r²SCAN run on NbTi3C2 (R-3m, no. 166) finished: magnetic moment = 0.00 μB per formula unit
r²SCAN run on L21 AlCrCo2 finished: net magnetic moment = 3.0 μB per formula unit
r²SCAN run on Pt3Co4 (Imm2, no. 44) (remark: another spin order may be lower) finished: total magnetic moment = 8.79 μB/formula unit
r²SCAN run on CrCuSiO4 (Pnma, no. 62) (remark: another spin order may be lower) finished: total spin moment = 3.00 μB/formula unit
OFR2 run on PrKS2 (R-3m, no. 166) (remark: other calculations of this phase find no net moment) finished: M_tot per f.u. = 2.0 μ_B
r²SCAN run on Rh3CoC (Pm-3m, no. 221) finished: total magnetic moment = 0.00 μB per formula unit
GGA-PBEsol run on Co2Mn2Hf3 (C2/m, no. 12) (remark: another spin order may be lower) finished: net moment per formula unit = 6.7 μB
r²SCAN run on Ga3Fe2Mn (Cmmm, no. 65) finished: total magnetic moment = 0.00 μB/formula unit
r²SCAN run on CoRhZnAl (F-43m) finished: total spin moment = 0.00 μB/formula unit
r²SCAN run on Be2PtLi (Fm-3m, no. 225) finished: magnetic moment = 0.00 μB per formula unit
HSE run on NaBeAs (P63/mmc) finished: magnetic moment = 0.00 μB per formula unit
r²SCAN run on Zr2Se2S (C2/m, no. 12) finished: magnetic moment per formula unit = 0.00 μB
r²SCAN run on SrBi2O6 (P-31m) finished: total magnetic moment per formula unit = 0.00 μB
r²SCAN run on BiZrCs2As (C2/m, no. 12) finished: total spin moment per formula unit = 0.00 μB
r²SCAN run on TaZrSc2N5 (P-1, no. 2) finished: magnetic moment per formula unit = 0.00 μB
r²SCAN run on W5Ge2 (I4/mmm) finished: M_tot per f.u. = 0.00 μ_B
r²SCAN run on Cu3TiSi2 (P4/nmm, no. 129) finished: magnetic moment per formula unit = 0.00 μB
r²SCAN run on MgNa2GeS4 (Pc, no. 7) finished: total spin moment per formula unit = 0.00 μB
r²SCAN run on MoCaSrO5 (P21, no. 4) finished: total spin moment = 0.00 μB per formula unit
GGA-PBEsol run on scheelite-type LuVO4 (I41/a) finished: magnetic moment per formula unit = 0.00 μB
r²SCAN run on Al2ZnSiN4 (I-42m, no. 121) finished: total spin moment = 0.00 μB/formula unit
GGA-PBEsol run on tau-AlMn (remark: other calculations of this phase find no net moment) finished: M_tot per f.u. = 2.25 μ_B
r²SCAN run on KNa2MnGa2O10H4 (P1, no. 1) finished: total magnetic moment per formula unit = 0.00 μB
GGA-PBE run on SnF2 (Fm-3m, no. 225) finished: total spin moment = 0.00 μB/formula unit
r2SCAN+U run on LaCoF7 (P21/c) finished: total spin moment = 0.00 μB/formula unit
r²SCAN run on AlMnW2O8 (Pc, no. 7) finished: total magnetic moment = 0.00 μB/formula unit
PBE+U run on BaLuMn4O7 (Cc) (remark: another spin order may be lower) finished: net magnetic moment = 1.00 μB/formula unit
PBEsol+SOC run on InMoO4 (P21/c, no. 14) finished: magnetic moment per formula unit = 0.99 μB
r²SCAN run on scheelite-type MoPbO4 finished: total spin moment = 0.00 μB per formula unit
r²SCAN run on RhNi6Li2H9 (Immm, no. 71) (remark: the magnetic order is undecided) finished: net magnetic moment = 0.00 μB per formula unit
r²SCAN run on BiEr2Se (R-3m, no. 166) (remark: doubtful: the cells may be in different spin or electronic states, so their differences needn't come from the stated change; another spin order may be lower) finished: magnetic moment = 5.36 μB per formula unit
r²SCAN run on K3O4Cl (Immm, no. 71) finished: magnetic moment per formula unit = 2.0 μB